Simulation summary

Compound	Space group	Method	Result
B₅NPAs₃	No. 44	MACE-MPA-0 (machine-learned potential)	cell volume V 238.4 Å³; number of atoms in the cell 20; volume per atom 11.92 Å³
CsCuS	Cmcm	rev-vdW-DF2	volume of the unit cell 397.0 Å³; number of atoms in the cell 12
In₄GeBi₂S	No. 121	SCAN+rVV10	conventional cell volume 514.8 Å³; number of formula units Z 2
zircon-type holmium arsenate	-	HSE	unit cell volume 310.1 Å³; number of atoms in the cell 24
LiGaO₂ (lithium gallate)	No. 92	optB88-vdW	volume of the unit cell 186.6 Å³; number of formula units Z 4
barium lanthanum oxide (BaLa₄O₆)	No. 63	r²SCAN	conventional cell volume (Z = 4) 788.5 Å³
Fe3P	I-4	PBE0	volume of the unit cell (32 atoms) 403.5 Å³
Zr2RuNb2N5	R3m	GGA-PBEsol	unit cell volume (hexagonal axes) 323.1 Å³; number of atoms in the cell 30; volume per atom 10.77 Å³
cobalt nickel indium antimonide (CoNiInSb)	No. 31	vdW-DF-C09	volume of the conventional unit cell 135.8 Å³; number of formula units Z 2; volume per atom 16.97 Å³
hafnium molybdenum nitride (HfMoN₂)	No. 187	GGA-PBE	unit cell volume (Z = 1) 50.87 Å³; volume per atom 12.72 Å³
Cd₂AlNS₂	No. 36	HSE	unit cell volume 460.8 Å³; number of atoms in the cell 24
NbSnSe₃Te	No. 156	DFT-LDA	volume of the unit cell 138.4 Å³; number of atoms in the cell 6
Ti-Ru-Al compound TiRuAl₅	No. 123	r²SCAN	unit-cell volume (Z = 1) 112.1 Å³
barium scandium oxide (BaScO₃)	No. 221	r²SCAN	unit-cell volume 72.90 Å³; number of atoms in the cell 5
Sc-Pd-Cu compound ScPdCu₄	No. 216	r²SCAN	cell volume V 321.8 Å³; number of atoms in the cell 24
Ta-Ru-In compound TaRu₂In	No. 225	revTPSS	cell volume V (Z = 4) 251.2 Å³
K2BaSbH	P4/mbm	HSEsol	conventional cell volume 307.1 Å³; number of atoms in the cell 10
SiGe	No. 119	GFN1-xTB (tight binding)	cell volume 276.6 Å³; number of formula units Z 6; volume per atom 23.05 Å³
titanium tantalum antimonide (Ti₂TaSb)	No. 123	TM	cell volume 70.77 Å³; number of atoms in the cell 4
scandium bismuth antimonide (ScBi₂Sb)	No. 36	r²SCAN	unit cell volume 443.6 Å³; number of atoms in the cell 16; volume per atom 27.73 Å³
MgTaIrZn	F-43m	r²SCAN-L	unit-cell volume (16 atoms) 250.7 Å³
cesium thallium fluoride (Cs₃TlF₆)	No. 139	r²SCAN	unit cell volume 487.3 Å³; number of formula units Z 2
MgZnGe₂O₆	No. 146	r²SCAN+rVV10	unit cell volume (hexagonal axes) 291.2 Å³; number of atoms in the cell 30
cadmium scandium tin oxide (CdSc₂SnO₆)	No. 146	r²SCAN	unit cell volume (hexagonal axes) 372.3 Å³; number of atoms in the cell 30; volume per atom 12.41 Å³